Within PET-MAD-S 1.6 (machine-learned potential), Hf2ZrTl6Ga3 (Fmmm) is found to have a cell volume V (48 atoms) of 1038 Å³. Within HSE06 hybrid DFT, NiAlSb (F-43m) is found to have a cell volume V (Z = 4) of 205.1 Å³. Within HSE06 hybrid DFT, hexagonal MgSc2SiO6 (P-6m2) is found to have a cell volume V of 107.1 Å³ and a number of atoms in the cell of 10. SrMnRhAs2 (F222) was studied in DFT (PBEsol), where its cell volume V (Z = 4) equals 381.3 Å³. monoclinic Cs2Mo5O16 (C2/c) was studied in r2SCAN meta-GGA, where its cell volume V equals 1461 Å³, its number of atoms in the cell equals 92 and its volume per atom equals 15.88 Å³. Within DFT (PBEsol), rhombohedral Al2CS (R3m) is found to have a cell volume V (hexagonal axes) of 184.1 Å³, a number of formula units Z of 3 and a volume per atom of 15.34 Å³. Within SevenNet-0 (machine-learned potential), tetragonal Ba2HfZrO6 (P4/mmm) is found to have a cell volume V (10 atoms) of 151.2 Å³. Within r2SCAN meta-GGA, hexagonal Ni2HfSi (P6_3/mmc) is found to have a cell volume V (Z = 2) of 107.8 Å³. cubic UOs (I2_13) was studied in r2SCAN meta-GGA, where its cell volume V (16 atoms) equals 284.6 Å³. Within DFT (PBE), monoclinic Cd4HfSnO8 (P2/m) is found to have a cell volume V (Z = 1) of 187.1 Å³. Y4ZnGa3 (Imm2) was studied in r2SCAN+rVV10, where its cell volume V equals 377.9 Å³, its number of formula units Z equals 2 and its volume per atom equals 23.62 Å³. monoclinic Cs3KHf2O6 (P2_1/m) was studied in r2SCAN meta-GGA, where its cell volume V equals 496.8 Å³ and its number of formula units Z equals 2. Within PET-OMat-S+D3(BJ) (machine-learned potential), tetragonal Sc5InN6 (P4/mmm) is found to have a cell volume V (Z = 1) of 137.8 Å³ and a volume per atom of 11.49 Å³. tetragonal ZrHfCN (I-4m2) was studied in r2SCAN+SOC, where its cell volume V (Z = 4) equals 196.7 Å³. Within PET-OMat-S (machine-learned potential), Ge3Si4C3 (R3m) is found to have a cell volume V (hexagonal axes) of 455.4 Å³ and a number of atoms in the cell of 30. trigonal Ti4Ge2CO (P-3m1) was studied in r2SCAN meta-GGA, where its cell volume V equals 103.8 Å³ and its number of atoms in the cell equals 8. Within r2SCAN meta-GGA, Sr2HfSnO6 (Fm-3m) is found to have a cell volume V (Z = 4) of 546.4 Å³. TbNiSi3 (Cmmm) was studied in r2SCAN meta-GGA, where its cell volume V (20 atoms) equals 325.8 Å³. monoclinic Sr2BiO3I (P2_1/m) was studied in r2SCAN+rVV10, where its cell volume V equals 325.8 Å³, its number of formula units Z equals 2 and its volume per atom equals 23.27 Å³. hexagonal Mo2Si (P-62m) was studied in MACE-MPA-0 (machine-learned potential), where its cell volume V equals 131.5 Å³ and its number of atoms in the cell equals 9. monoclinic Mg16In7SbP8N32 (Cm) was studied in r2SCANh, where its cell volume V equals 1522 Å³ and its number of atoms in the cell equals 128. Within PET-OMat-S (machine-learned potential), tetragonal LaZnGa2Ge (I4mm) is found to have a cell volume V of 206.5 Å³ and a number of formula units Z of 2. monoclinic HfWTi2O8 (Cm) was studied in MACE-MPA-0 (machine-learned potential), where its cell volume V (24 atoms) equals 325.4 Å³. orthorhombic Mn2TiO5 (Cmcm) was studied in HSE06 hybrid DFT, where its cell volume V equals 368.3 Å³, its number of atoms in the cell equals 32 and its volume per atom equals 11.51 Å³.